Within mBEEF, Mg3Au2Cu (space group Cmmm, no. 65) is found to have a unit cell volume of 196.9 Å³ and a number of atoms in the cell of 12.
Within r²SCAN+rVV10, Cs2HgSiTe4 (space group P-1, no. 2) is found to have a unit cell volume (Z = 2) of 649.4 Å³.
Pd7Sn8 (space group P2/m, no. 10) was studied in PET-MAD-S 1.6 (machine-learned potential), where its unit cell volume (15 atoms) equals 303.0 Å³.
Si5C (space group I-4m2, no. 119) was studied in GFN1-xTB (tight binding), where its unit cell volume (12 atoms) equals 214.4 Å³.
MgHg5S3Te3 (space group P3m1, no. 156) was studied in GGA-PBEsol, where its unit cell volume (12 atoms) equals 355.3 Å³.
Within WC, Y3IrZn2 (space group P4/mmm) is found to have a unit cell volume (6 atoms) of 126.1 Å³ and a volume per atom of 21.02 Å³.
Within AM05, B2 TiPd (space group Pm-3m, no. 221) is found to have a unit cell volume (2 atoms) of 30.65 Å³.
Within r²SCAN+U+rVV10, Cs4FeSbCl12 (space group P4/mmm, no. 123) is found to have a unit cell volume of 532.4 Å³ and a number of atoms in the cell of 18.